{"compound": "AuF", "space_group": "I4/mmm", "method": "r2SCAN+D3(BJ)", "unit cell volume (Z = 4) [Å³]": 124.1, "volume per atom [Å³]": 15.52}
{"compound": "BaAu3Ge", "space_group": "I4mm", "method": "TM", "remark": "doubtful: the cell isn't fully relaxed", "conventional cell volume [Å³]": 227.5, "number of atoms in the cell": 10, "volume per atom [Å³]": 22.75}
{"compound": "Ag4Zn", "space_group": "Pnma", "method": "r2SCAN", "conventional cell volume [Å³]": 332.4, "number of atoms in the cell": 20}
{"compound": "Zn6S5Te", "space_group": "C2", "method": "r2SCAN+D3(BJ)-ATM", "cell volume V (Z = 2) [Å³]": 495.8}
{"compound": "SrRuP", "space_group": "P213", "method": "PBE", "unit cell volume [Å³]": 259.9, "number of atoms in the cell": 12}
{"compound": "NbWSnS6", "space_group": "Cm", "method": "rVV10", "volume of the unit cell (Z = 2) [Å³]": 376.1}
{"compound": "Pb2Si3C3Sn2", "space_group": "R3m", "method": "PET-OMat-S (machine-learned potential)", "conventional cell volume (hexagonal axes, 30 atoms) [Å³]": 559.0}
{"compound": "BaCaRh2Ge2", "space_group": "P4mm", "method": "r2SCAN+rVV10", "conventional cell volume [Å³]": 143.3, "number of formula units Z": 1, "volume per atom [Å³]": 23.89}
{"compound": "Na2TiO3", "space_group": "Cc", "method": "r2SCAN", "unit cell volume [Å³]": 351.1, "number of atoms in the cell": 24}
{"compound": "Sr6PtAg", "space_group": "Amm2", "method": "PBEsol", "conventional cell volume [Å³]": 611.4, "number of atoms in the cell": 16}
{"compound": "monoclinic sodium hexafluoroaluminate", "method": "r2SCAN", "conventional cell volume (Z = 2) [Å³]": 230.6}
{"compound": "Sr2CaPt3Si6", "space_group": "C2/m", "method": "PBEsol", "cell volume V (24 atoms) [Å³]": 472.4, "volume per atom [Å³]": 19.68}
{"compound": "K2NiF4-type strontium orthotitanate", "method": "TM", "conventional cell volume [Å³]": 192.1, "number of atoms in the cell": 14}
{"compound": "Y4FeRuNi2", "space_group": "I4/mmm", "method": "r2SCAN", "volume of the conventional unit cell [Å³]": 305.3, "number of atoms in the cell": 16}
{"compound": "Cr2Zn9Si3", "space_group": "P-3m1", "method": "PBE", "unit cell volume (Z = 1) [Å³]": 208.6}
{"compound": "Sc3SnC", "space_group": "Pm-3m", "method": "r2SCAN", "conventional cell volume [Å³]": 92.61, "number of atoms in the cell": 5, "volume per atom [Å³]": 18.52}
{"compound": "RbPuSnTe3", "space_group": "P2_1/m", "method": "r2SCAN+rVV10", "cell volume [Å³]": 470.0, "number of atoms in the cell": 12, "volume per atom [Å³]": 39.17}
{"compound": "TiTaO3", "space_group": "Pmn21", "method": "r2SCAN+U", "unit cell volume [Å³]": 113.1, "number of atoms in the cell": 10}
{"compound": "InGaAlN3", "space_group": "Pmm2", "method": "PBEsol", "cell volume V [Å³]": 147.5, "number of formula units Z": 2, "volume per atom [Å³]": 12.30}
{"compound": "TaNb2C2", "space_group": "R-3m", "method": "r2SCAN", "volume of the conventional unit cell (hexagonal axes, Z = 3) [Å³]": 193.3, "volume per atom [Å³]": 12.89}
{"compound": "BiVO4", "space_group": "Pnna", "method": "r2SCAN+rVV10", "cell volume V (24 atoms) [Å³]": 304.3, "volume per atom [Å³]": 12.68}
{"compound": "Tl7Sc9O24", "space_group": "P-1", "method": "r2SCAN", "cell volume V [Å³]": 527.6, "number of atoms in the cell": 40}
{"compound": "AlB3N4", "space_group": "Pm", "method": "rev-vdW-DF2", "unit cell volume (Z = 1) [Å³]": 60.91}
{"compound": "SrCd3C4N8", "space_group": "R-3m", "method": "PBEsol", "unit cell volume (hexagonal axes, 48 atoms) [Å³]": 667.0}